Task: estimate the r2SCAN+rVV10 result for C10H10Br2Cl6N2Sn (space group P21/c).
Answer: 3p orbital population per Cl atom (occupied states) 5.5 and occupied Cl 3p band center relative to the valence band maximum -1.08 eV

Q: What does rSCAN give for beta-molybdenum disilicide (remark: doubtful: the gap is so narrow that the bands may be crossed or inverted)?
A: The theoretical electronic band gap is 0.14 eV.